triclinic Cd16Ga16O15N16Te (P1, triclinic) by HSE06 -> magnetic moment 0.00 μB/atom
orthorhombic FeNiAl12 intermetallic (Amm2, orthorhombic) by r2SCAN -> magnetic moment 0.01 μB/atom
monoclinic lanthanum boride (La2B5) (C2/c, monoclinic) by r2SCAN -> magnetic moment 0.06 μB/atom
rhombohedral PaHSBr (R3m, rhombohedral) by r²SCAN+rVV10 -> magnetic moment 0.25 μB/atom